* TaWN (P4/nmm, #129): r2SCAN, harmonic upper bound of the lowest-frequency phonon gap divided by its lower bound (r²SCAN calculation, 1 without a gap) 1.83, r2SCAN-calculated energy of zero-point motion 53.6 meV per atom, DFT (r2SCAN) vibrational entropy at T = 298 K 72.6 J/(mol K)